Computed values

Co2 Hf2 Pd13 Ti3 (P4/mmm) by r2SCAN (remark: the magnetic order is undecided) => total magnetic moment 1.17 μB/formula unit
Co1 Cr1 Ti1 (Amm2) by r2SCAN => total magnetic moment 0.6 μB per formula unit
Ba1 O4 Pb2 (C2/m) by r2SCAN => net magnetic moment 0.00 μB per formula unit
CdSc4Hf(AsO4)6 (Cm) by r2SCAN => net moment per formula unit 0.00 μB
alpha-Ga2O3 (R-3c) by r2SCAN => total magnetic moment per formula unit 0.00 Bohr magnetons
Ga1 Mn1 Rh2 (Fm-3m) by r2SCAN (remark: other calculations of this phase find no net moment) => total spin moment 4.38 μB per formula unit
Al2 Mg2 Mn1 Ru1 (Cmmm) by N12 (remark: another spin order may be lower) => total spin moment per formula unit 2.40 μB
Cr1 O5 V2 (Cc) by r²SCAN+U => total spin moment 0.00 μB per formula unit
AlHf6Ge13O38(AsO4) (P-1) by r2SCAN => magnetic moment per formula unit 0.00 μB
Cr1 Pb1 Si1 (C2) by SCAN (remark: another spin order may be lower) => magnetic moment per formula unit 2.94 μB
Na1 Sb1 Zr1 (P4/nmm) by r2SCAN => magnetic moment 0.37 μB per formula unit
Au2 Li1 P1 (I41/amd) by r²SCAN+rVV10 => net magnetic moment 0.00 μB per formula unit